Within r2SCAN, orthorhombic ordered Rb0.5K0.5AuSe0.5S0.5 (Amm2, orthorhombic) (remark: doubtful: two programs disagree under PBEsol) is found to have a mean S–neighbor distance (2 nearest neighbors) of 2.319 angstrom.